| Compound | Symmetry | Case | Method | Remark | Result |
|---|---|---|---|---|---|
| K2MnSn3O8 | R3m, no. 160 | - | r2SCAN+U | - | effective mass of electrons 0.41 m0 |
| BaSrMnCu2As2O2 | I4mm, no. 107 | - | r2SCAN | - | bulk elastic modulus 82 GPa |
| Zr5TiIr6 | C2/m, no. 12 | - | r2SCAN | - | n(Zr 4d) per atom summed over filled states 3.0; occupied Zr 4d band center relative to the Fermi level -2.88 eV; n(Ti 3d) per atom summed over filled states 2.8; occupied Ti 3d band center relative to the Fermi level -2.98 eV; n(Ir 5d) per atom summed over filled states 8.0; occupied Ir 5d band center relative to the Fermi level -3.18 eV |
| TbCo3B2 | P6/mmm, no. 191 | - | r2SCAN | - | total magnetic moment without the 4f contribution 0.00 μB per formula unit |
| BaLaSn2N3 | Cmcm, no. 63 | - | r2SCAN | - | mass per unit volume 6.61 g/cm3; formation energy with respect to competing phases 2 meV per atom; energy of cohesion 4.58 eV per atom |
| Al3SiCN3 | Cmc2_1, no. 36 | point defect Co_i | r2SCAN, against HSE06's band edges | - | defect donor level below the conduction band edge 1.79 eV; acceptor ionisation energy (EA − EV) 3.34 eV; deepest defect transition level, from the nearer of the VBM and CBM 1.79 eV |
| Cs3KTh2S6 | C2/m, no. 12 | - | r2SCAN+rVV10 | - | unsigned quadrupole coupling constant (QCC) of Th 1428 MHz; frequency of the uppermost Th NQR line 420 MHz |
| AuBS2 | Cc, no. 9 | - | r2SCAN | - | formation energy -0.16 eV per atom |
| cubic ZrO2 (110) grown on monoclinic BaBiO3 (111) | - | - | r2SCAN+rVV10 | - | interfacial work of separation 2.04 J/m²; smallest cross-interface atomic separation 2.01 Å; interface dipole Δ -0.49 eV |
| anatase TiO2 | - | point defect Ta_Ti | r2SCAN with HSE06 band edges | further charges may be stable | donor level (+1/0) below Ec 0.00 eV |
| Tl2SnCl6 | Fm-3m, no. 225 | +1.5% (001) biaxial strain | GW (G0W0 from PBE) | - | theoretical energy band gap 4.26 eV |
| ZrNiCuAl | F-43m, no. 216 | - | MACE-MPA-0 (machine-learned potential) | - | formation energy -0.48 eV per atom |
| MgBe2Te3 | Cc, no. 9 | point defect Te_i | r2SCAN+rVV10 with HSE06 band edges | - | 0–0 transition energy for hole capture starting from charge state -1 2.01 eV; relaxation energy for hole capture in charge state -1 0.40 eV; free-to-bound emission peak (radiative hole capture, initial q = -1) 1.61 eV; PL FWHM (300 K, hole capture, initial charge -1) 0.36 eV |
| MoCrP | P-62m, no. 189 | - | r2SCAN | - | Mo 4d projected DOS at the Fermi level (states/eV per Mo atom) 0.96; Cr 3d projected DOS at the Fermi level (states/eV per Cr atom) 0.79; P 3p projected DOS at the Fermi level (states/eV per P atom) 0.11 |
| Fr2CrI6 | Fm-3m, no. 225 | - | HSE06 | - | theoretical energy band gap 0.00 eV |
| CaBi | P6_3/mmc, no. 194 | - | r2SCAN+rVV10 | - | unscreened free-electron (Drude) plasma energy 4.80 eV; smallest eigenvalue of the unscreened plasma frequency tensor 1.61 eV; lowest bulk plasmon energy 5.59 eV; interband absorption edge 2.07 eV; absorptance averaged over the solar spectrum in the opaque limit 55 % |